Simulation summary

Q: What does optB88-vdW give for Cs2Li2ZrSe4 (space group C222)?
A: The cell volume (18 atoms) is 574.0 Å³ and the volume per atom is 31.89 Å³.

Q: What does PBE+D3(BJ) give for AsSe2Te2Y (space group #187)?
A: The unit cell volume is 161.6 Å³ and the number of formula units Z is 1.

Q: What does DFT-LDA give for germanium monosulfide (GeS) (space group #166)?
A: The unit cell volume (hexagonal axes) is 238.4 Å³ and the number of formula units Z is 6.

Task: estimate the PET-OMat-S (machine-learned potential) result for CdHg4S5 (space group Imm2).
Answer: unit cell volume 536.0 Å³ and number of formula units Z 2

Q: What does r2SCAN meta-GGA give for Ga4NiPd3Y2 (space group #115)?
A: The unit-cell volume is 178.1 Å³, the number of atoms in the cell is 10 and the volume per atom is 17.81 Å³.

Task: estimate the optB86b-vdW result for Ta2VN3 (space group R32).
Answer: conventional cell volume (hexagonal axes, Z = 3) 182.5 Å³

Task: estimate the DFT (PBE) result for Br3K4Sb3 (space group #8).
Answer: unit cell volume (Z = 2) 777.2 Å³ and volume per atom 38.86 Å³

Task: estimate the r2SCAN meta-GGA result for Cu3LiTe2 (space group #122).
Answer: cell volume 469.4 Å³ and number of formula units Z 4